Simulation summary

## strontium hexafluorozirconate (SrZrF6) (#67), Tm_Sr
r2SCAN with HSE06 band edges results
remark: further charges may be stable
no-phonon line energy for hole trapping by the defect in charge state 0: 6.62 eV
relaxation energy for hole capture in charge state 0: 1.81 eV
average phonon energy for hole capture in charge state 0: 49 meV
lower bound on the electron–phonon coupling strength (Huang–Rhys S) for hole capture at defect charge 0: 37.2
classical barrier for nonradiative hole capture in charge state 0: 3.18 eV
luminescence band maximum for radiative capture of a hole by the defect with charge 0: 4.80 eV

## Li2Pt(IO3)6 (#143), Mg_Li, site 1a at 0 0 0
r2SCAN with HSE06 band edges results
no-phonon line energy for hole trapping by the defect in charge state 0: 2.31 eV
relaxation energy for hole capture in charge state 0: 1.04 eV
average phonon energy for hole capture in charge state 0: 57 meV
lower bound on the electron–phonon coupling strength (Huang–Rhys S) for hole capture at defect charge 0: 18.1
classical barrier for nonradiative hole capture in charge state 0: 0.39 eV
luminescence band maximum for radiative capture of a hole by the defect with charge 0: 1.27 eV

## monoclinic magnesium tungsten oxide, Mg_i
r2SCAN with HSE06 band edges results
remark: further charges may be stable
no-phonon line energy for hole trapping by the defect in charge state +1: 3.91 eV
relaxation energy for hole capture in charge state +1: 0.48 eV
average phonon energy for hole capture in charge state +1: 80 meV
lower bound on the electron–phonon coupling strength (Huang–Rhys S) for hole capture at defect charge +1: 6.0
classical barrier for nonradiative hole capture in charge state +1: 6.07 eV
luminescence band maximum for radiative capture of a hole by the defect with charge +1: 3.43 eV

## CaSi(BO3)2 (#148), V_Ca
r2SCAN with HSE06 band edges results
0–0 transition energy for electron capture starting from charge state -1: 5.38 eV
Franck–Condon shift for electron capture at charge -1: 1.53 eV
mean phonon energy of the q → q − 1 electron-capture transition with q = -1: 102 meV
lower bound on the Huang–Rhys factor S for electron capture in charge state -1: 15.0
classical ΔEb for nonradiative electron capture at charge -1: 2.41 eV
free-to-bound emission peak (radiative electron capture, initial q = -1): 3.85 eV

## K5AgO2S (#123), N_O
r2SCAN+rVV10 with HSE06 band edges results
no-phonon line energy for hole trapping by the defect in charge state -1: 2.32 eV
relaxation energy for hole capture in charge state -1: 0.58 eV
average phonon energy for hole capture in charge state -1: 42 meV
lower bound on the electron–phonon coupling strength (Huang–Rhys S) for hole capture at defect charge -1: 13.7
classical barrier for nonradiative hole capture in charge state -1: 1.31 eV
luminescence band maximum for radiative capture of a hole by the defect with charge -1: 1.74 eV

## Ba2BN2F (#62), V_F
r2SCAN with HSE06 band edges results
no-phonon line energy for hole trapping by the defect in charge state 0: 2.25 eV
relaxation energy for hole capture in charge state 0: 0.73 eV
average phonon energy for hole capture in charge state 0: 35 meV
lower bound on the electron–phonon coupling strength (Huang–Rhys S) for hole capture at defect charge 0: 20.6
classical barrier for nonradiative hole capture in charge state 0: 0.79 eV
luminescence band maximum for radiative capture of a hole by the defect with charge 0: 1.52 eV

## δ′-strontium metasilicate (#14), Sr_i
r2SCAN with HSE06 band edges results
remark: further charges may be stable
no-phonon line energy for hole trapping by the defect in charge state +1: 4.88 eV
relaxation energy for hole capture in charge state +1: 0.95 eV
luminescence band maximum for radiative capture of a hole by the defect with charge +1: 3.93 eV
300 K emission peak width (FWHM) for capture of a VBM hole by the +1 charge state: 0.60 eV

## alpha-zinc pyrovanadate (#15), v_O, site 8f at 0.22 0.42 0.11
r2SCAN with HSE06 band edges results
remark: further charges may be stable
no-phonon line energy for hole trapping by the defect in charge state +1: 2.40 eV
relaxation energy for hole capture in charge state +1: 0.77 eV
average phonon energy for hole capture in charge state +1: 91 meV
lower bound on the electron–phonon coupling strength (Huang–Rhys S) for hole capture at defect charge +1: 8.5
classical barrier for nonradiative hole capture in charge state +1: 0.87 eV
luminescence band maximum for radiative capture of a hole by the defect with charge +1: 1.63 eV